With r2SCAN meta-GGA, we obtain for AgPaV2O8 (space group P-3m1, no. 164) a V–O nearest-neighbor distance of 1.60 Å, a Pa–O nearest-neighbor distance of 2.16 Å and an Ag–O nearest-neighbor distance of 2.57 Å. Calculations on SrPdCuZn2 (space group Imm2, no. 44) with r2SCAN meta-GGA yield a Cu–Zn nearest-neighbor distance of 2.49 Å, a Pd–Zn nearest-neighbor distance of 2.52 Å and a Sr–Pd nearest-neighbor distance of 3.25 Å. With r2SCAN meta-GGA, we obtain for La4Mg5 (space group I4/mmm, no. 139) a first-neighbor distance r(Mg–Mg) of 3.15 Å and a La–Mg nearest-neighbor distance of 3.31 Å. Calculations on CaPd2 (space group P63/mmc) with r2SCAN meta-GGA yield a first-neighbor distance r(Pd–Pd) of 2.68 Å and a Ca–Pd nearest-neighbor distance of 3.17 Å. Calculations on C6H6N2O5 (space group P-1, no. 2) with r²SCAN+rVV10 yield a H–O nearest-neighbor distance of 0.98 Å, a C–H nearest-neighbor distance of 1.08 Å, a C–O nearest-neighbor distance of 1.22 Å, a first-neighbor distance r(N–N) of 1.32 Å and a C–N nearest-neighbor distance of 1.33 Å. With r2SCAN meta-GGA, we obtain for Nb2WFe5B2 (space group P4/mbm, no. 127) a Fe–B nearest-neighbor distance of 2.10 Å, a W–Fe nearest-neighbor distance of 2.50 Å and a Nb–B nearest-neighbor distance of 2.53 Å. With r2SCAN meta-GGA, we obtain for BaAuAl2 (space group R3m, no. 160) an Au–Al nearest-neighbor distance of 2.58 Å and a Ba–Au nearest-neighbor distance of 3.42 Å. Calculations on NaAgSr2Cl6 (space group R3, no. 146) with r²SCAN+rVV10 yield an Ag–Cl nearest-neighbor distance of 2.69 Å, a Na–Cl nearest-neighbor distance of 2.71 Å and a Sr–Cl nearest-neighbor distance of 2.86 Å. Calculations on Co2RhIr3 (space group R-3m, no. 166) with r2SCAN meta-GGA yield a Co–Ir nearest-neighbor distance of 2.58 Å and a Co–Rh nearest-neighbor distance of 2.58 Å. With r2SCAN meta-GGA, we obtain for La3RuPt (space group P21/c, no. 14) a La–Ru nearest-neighbor distance of 2.68 Å and a La–Pt nearest-neighbor distance of 2.99 Å. With r2SCAN meta-GGA, we obtain for Ag2Au8In (space group C2/m, no. 12) a first-neighbor distance r(Au–Au) of 2.79 Å, an Au–In nearest-neighbor distance of 2.83 Å and an Ag–Au nearest-neighbor distance of 2.85 Å. Calculations on Rb3La2YSe6 (space group C2/m, no. 12) with r²SCAN+rVV10 yield an Y–Se nearest-neighbor distance of 2.91 Å, a La–Se nearest-neighbor distance of 3.02 Å and a Rb–Se nearest-neighbor distance of 3.41 Å. Calculations on germanium(II) sulfide (space group P4/nmm, no. 129) with r²SCAN+rVV10 yield a Ge–S nearest-neighbor distance of 2.40 Å. Calculations on Ba3Pt2ZrO9 (space group P63/mmc, no. 194) with r2SCAN meta-GGA yield a Pt–O nearest-neighbor distance of 2.01 Å, a Zr–O nearest-neighbor distance of 2.07 Å and a Ba–O nearest-neighbor distance of 2.91 Å. With r2SCAN meta-GGA, we obtain for Ra2NpPuO6 (space group Fm-3m, no. 225) a Pu–O nearest-neighbor distance of 2.22 Å, a Np–O nearest-neighbor distance of 2.23 Å and a Ra–O nearest-neighbor distance of 3.15 Å. With r2SCAN meta-GGA, we obtain for Ca3AgIn2 (space group Cmmm) a Ca–Ag nearest-neighbor distance of 3.17 Å and a Ca–In nearest-neighbor distance of 3.29 Å. With r2SCAN meta-GGA, we obtain for MgIr3Si7 (space group R-3c, no. 167) an Ir–Si nearest-neighbor distance of 2.42 Å and a Mg–Ir nearest-neighbor distance of 3.04 Å. With r²SCAN+rVV10, we obtain for BaMgBiI (space group R-3m) a Mg–Bi nearest-neighbor distance of 2.95 Å and a Ba–I nearest-neighbor distance of 3.41 Å. With r²SCAN+rVV10, we obtain for La2YInO (space group P4/mmm) an Y–O nearest-neighbor distance of 2.38 Å, a La–O nearest-neighbor distance of 2.54 Å and a La–In nearest-neighbor distance of 3.48 Å. With r²SCAN+U, we obtain for Cs3CuZn2F9 (space group C2/m, no. 12) a Cu–F nearest-neighbor distance of 1.86 Å, a Zn–F nearest-neighbor distance of 1.98 Å and a Cs–F nearest-neighbor distance of 2.94 Å. Calculations on CsRbZn2Sb2 (space group P-3m1, no. 164) with r²SCAN+rVV10 yield a Zn–Sb nearest-neighbor distance of 2.62 Å, a Rb–Zn nearest-neighbor distance of 3.81 Å and a Cs–Sb nearest-neighbor distance of 3.98 Å. With r²SCAN+rVV10, we obtain for RbGdP2Se6 (space group P21, no. 4) a P–Se nearest-neighbor distance of 2.13 Å, a Gd–Se nearest-neighbor distance of 2.99 Å and a Rb–Se nearest-neighbor distance of 3.36 Å. With r²SCAN+rVV10, we obtain for LiBiP2Se6 (space group R-3, no. 148) a P–Se nearest-neighbor distance of 2.19 Å, a Li–Se nearest-neighbor distance of 2.77 Å and a Bi–Se nearest-neighbor distance of 2.95 Å. With r2SCAN meta-GGA, we obtain for Ti4TaGe3 (space group I4/mcm, no. 140) a first-neighbor distance r(Ge–Ge) of 2.58 Å, a first-neighbor distance r(Ta–Ta) of 2.58 Å and a Ti–Ge nearest-neighbor distance of 2.64 Å. With r2SCAN meta-GGA, we obtain for MoMnGaC (space group P-6m2, no. 187) a Mn–C nearest-neighbor distance of 2.00 Å, a Mo–C nearest-neighbor distance of 2.11 Å, a Mn–Ga nearest-neighbor distance of 2.66 Å and a Mo–Ga nearest-neighbor distance of 2.76 Å. With r2SCAN meta-GGA, we obtain for CaNi2Zn4 (space group I4/mmm) a first-neighbor distance r(Zn–Zn) of 2.48 Å, a first-neighbor distance r(Ni–Ni) of 2.50 Å and a Ca–Zn nearest-neighbor distance of 2.75 Å. With r²SCAN+U, we obtain for BeVF5 (space group C2/c, no. 15) a Be–F nearest-neighbor distance of 1.55 Å and a V–F nearest-neighbor distance of 1.93 Å. With r2SCAN meta-GGA, we obtain for Zr3Fe2Cu2P4 (space group P-3m1) a Cu–P nearest-neighbor distance of 2.18 Å, a Fe–P nearest-neighbor distance of 2.25 Å and a Zr–P nearest-neighbor distance of 2.68 Å. With r²SCAN+rVV10, we obtain for As4S4 (space group C2/c) an As–S nearest-neighbor distance of 2.23 Å. With r2SCAN meta-GGA, we obtain for K2LaReO6 (space group Fm-3m, no. 225) a Re–O nearest-neighbor distance of 1.88 Å, a La–O nearest-neighbor distance of 2.39 Å and a K–O nearest-neighbor distance of 3.02 Å. Calculations on Cs2HgPu3O12 (space group C2/m, no. 12) with r2SCAN meta-GGA yield a Pu–O nearest-neighbor distance of 1.79 Å, a Hg–O nearest-neighbor distance of 2.25 Å and a Cs–O nearest-neighbor distance of 3.12 Å. Calculations on Ti2Ni (space group I4/mmm, no. 139) with r2SCAN meta-GGA yield a Ti–Ni nearest-neighbor distance of 2.61 Å.